{"formula": "rock-salt magnesium selenide", "sg": "Fm-3m, No. 225", "xc": "GGA-PBEsol", "unit cell volume (Z = 4) [Å³]": 161.7}
{"formula": "Rh5Pt2", "sg": "I4/mmm", "xc": "SevenNet-0 (machine-learned potential)", "unit cell volume [Å³]": 204.7, "number of atoms in the cell": 14}